Simulation summary

With r2SCAN, we obtain for Ir6RuMn (P-6m2) a convex hull distance ΔE_hull of 19 meV per atom, a cohesive energy E_c of 6.66 eV/atom, a N(E_F) of 0.84 per eV per atom, a band value of the electronic specific heat coefficient of 15.76 mJ/(mol K²), a crystallographic density D_x of 19.41 g cm⁻³ and an energy of formation including the spin-orbit interaction of -0.131 eV/atom. With r2SCAN+rVV10, we obtain for orthorhombic CsPbBr3 (Pnma) a molar heat capacity at constant volume at 50 K of 91.0 J/(mol K), a molar heat capacity at constant volume at 100 K of 113.5 J/(mol K), a molar heat capacity at constant volume at 200 K of 121.5 J/(mol K), a molar heat capacity at constant volume at 298 K of 123.5 J/(mol K), a molar heat capacity at constant volume at 600 K of 124.5 J/(mol K) and a molar heat capacity at constant volume at 1000 K of 124.5 J/(mol K). With r2SCAN+rVV10, we obtain for InY3S (Cmcm) a convex hull distance ΔE_hull of 0.0 meV per atom, a cohesive energy E_c of 5.01 eV/atom, a N(E_F) of 0.52 per eV per atom, a band value of the electronic specific heat coefficient of 6.10 mJ/(mol K²) and a crystallographic density D_x of 5.24 g cm⁻³. With PBEsol+DMFT, we obtain for RuPt (Pmma) a γ of 8.310 mJ/(mol K²).